Tl(BF₄)F₂ in P2₁, no. 4 by r2SCAN+rVV10 -> magnetic moment 0.00 μB per formula unit
Mn3CoAg3O8 in P-1 by DFT-r2SCAN (remark: another spin order may be lower) -> magnetic moment 13.00 μB per formula unit